Simulation summary

1. Ba$_3$Bi$_2$O$_7$ (I4/mmm, tetragonal), (103) surface, terminated by a half layer of O over Ba: r2SCAN tensile surface stress averaged over directions 0.7 N/m
2. Magnéli phase V$_8$O$_{15}$, (011) surface, terminated by O over O, O, 2 O and V: r2SCAN tensile surface stress averaged over directions 0.3 N/m